DFT results

tetragonal Sc₂MoSi₅ [I4mm, no. 107] | PBEsol+DMFT | γel: 9.376 mJ/(mol K²)
tetragonal Co₄ZnAl₃ [P4/mmm, no. 123] | PBEsol+DMFT | γel: 7.680 mJ/(mol K²)
SrRhC2 [P41] | r2SCAN meta-GGA | ΔE_hull: 53 meV atom⁻¹ | cohesive energy per atom: 5.76 eV atom⁻¹ | density of states at the Fermi level: 0.32 per eV per atom | γ_band: 3.00 mJ/(mol K²) | crystallographic density Dx: 5.79 g/cc
orthorhombic RhAlCu₂ [Pmm2, no. 25] | PBEsol+DMFT | γel: 4.400 mJ/(mol K²)